Crystal, Symmetry, Functional, Calculated minimum direct energy gap [eV], Calculated E_g (with SOC) [eV]
Ba2CaReO6, "P-1, no. 2", DFT-r2SCAN, 0.22, 0.05